Simulation summary

crystal; symmetry; case; method; remark; result
tetragonal ErMgSn; I4/mmm, #139; -; DFT-r2SCAN; -; "permittivity at 633 nm (ε1) 7.1; permittivity at 633 nm (ε2) 15"
trigonal CaBe2P2; P-3m1, #164; -; r2SCAN shifted to the HSE06 gap; -; "refractive index at long wavelengths 2.90; electronic permittivity 8.38; refractive index at 589 nm 3.21; birefringence at long wavelengths 0.125; birefringence at 589 nm 0.204; onset of direct absorption at 1 per μm 2.56 eV"
B1 strontium telluride; -; H_i, in the growth that favours it most; r2SCAN+rVV10 with HSE06 band edges; further charges may be stable; formation energy with Fermi level in mid gap 2.22 eV
cubic Na6FeCl8; Fm-3m, #225; -; r2SCAN+U; -; mean spins with what they induce (Fe) 4 μB
NiP; Pnma; on the lattice of RuP; DFT-r2SCAN; -; density of states within about 0.4 eV of the Fermi level 0.531 states/eV per atom
rhombohedral Sr4Ag2In; R-3m, #166; -; DFT-r2SCAN; -; "reflectance (450 nm) 44 %; reflectance (550 nm) 57 %; reflectance (633 nm) 69 %; reflectance (650 nm) 70 %"
orthorhombic Cu2TiO3; Pccm, #49; ion: O, by: vacancy, directions: 1; r2SCAN+U (on a learned potential's structures, which DFT didn't relax again where its forces were small, with any size correction from that potential's own relaxations); here with no correction for the supercell's size; migration barrier for O by vacancies along the easiest path 0.16 eV
cubic LiScIrSb; F-43m, #216; -; DFT-r2SCAN; -; electron effective mass 1.30 electron masses
trigonal CaAg8Bi3; P3m1, #156; -; DFT-r2SCAN; -; "reflectance (450 nm) 60 %; reflectance (550 nm) 62 %; reflectance (633 nm) 62 %; reflectance (650 nm) 61 %"
tetragonal Na2Li(NH2)3; P42/m, #84; Mg_Na, site 2f at 0.5 0.5 0.25; r2SCAN with HSE06 band edges; -; "transition level above valence band (+1/0) 3.96 eV; transition level below conduction band (+1/0) 0.03 eV"
F-43m ScPdSb(100) on Fm-3m MgO(100); -; -; r2SCAN+rVV10; -; "work of separation 0.606 J/m²; shortest distance across 2.34 Å; interface dipole 0.919 eV"
TiCoPtZn; F-43m; (100) surface, ending in half a plane of TiZn over CoPt; DFT-r2SCAN; -; surface energy 2.6 J/m²